crystal	symmetry	system	theory	result	lab value
LaTa3O9	Pnma	interstitial La, in the growth that favours it most	r²SCAN with HSE06 band edges	E_f(q = +3, E_F = E_VBM) -8.19 eV	-
ZrTiNb₂O₆N₂	P1̄, triclinic	-	r²SCAN with the gap of HSE06, with independent particles	film extinction coefficient at 532 nm 0.00; optical constant n of the film at a wavelength of 532 nm 2.75	-
ordered Ga₀.₅Al₀.₅I₂	C2/c, monoclinic	-	r²SCAN	heat of formation -0.60 eV per atom	-
Sc₆IrO₁₂	R3̄, rhombohedral	at 600 kelvin	r²SCAN	grain-interior phonon thermal conductivity parallel to a at 100 nm grain size 2.9 W/(m·K); single-grain lattice thermal conductivity κ_l (b axis, 100 nm grain) 2.9 W/(m·K); grain-interior phonon thermal conductivity parallel to c at 100 nm grain size 3.1 W/(m·K)	-
Zr₄Ni₃Rh	Pmm2, orthorhombic	-	r²SCAN	V_zz at the Rh nucleus -8.64 ×10²¹ V/m²; Rh-site field-gradient asymmetry parameter 0.97	-
CoAu8	I4/mmm	-	r²SCAN	absolute local spin moment on Co including SOC 2.08 μB	-
MgHgSn₂As₄	I4̄, tetragonal	Li_Hg, at the defect's most favorable μ limit	r²SCAN+rVV10 with HSE06 band edges	E_f(q = 0, E_F = E_VBM) 0.74 eV; E_f(q = -1, E_F = E_VBM) 0.75 eV	-
Y₁₂Fe₆Ge	Im3̄, cubic	-	r²SCAN	Y local moment -0.14 μB; Fe local moment 2.24 μB; Ge local moment 0.03 μB	-
Pnna BiTaO4(010) on P-3m1 MgBe2N2(0001)	-	-	r²SCAN+rVV10	W_sep 0.437 J/m2; shortest film–substrate distance 1.66 Å; interface dipole barrier -1.21 eV	-
Sr₂MgCu₂	P4/mbm, tetragonal	-	r²SCAN	DOS at the Fermi level 0.62 per eV per atom	-
tetragonal barium tungstate	-	-1% equibiaxial strain in (100)	HSE06+BSE	E_b^exc of the direct-exciton ground state 2.027 eV; E_X (lowest bright state) 4.660 eV; refractive index at 589 nm including excitonic effects 1.925	unstrained BaWO4 (tetragonal, I41/a): refractive index = 1.84 (at 1064 nm)
Ba₈Zn₉Al₂Si₃₅	R3, rhombohedral	-	r²SCAN	magnetic moment 0.00 μB per atom	-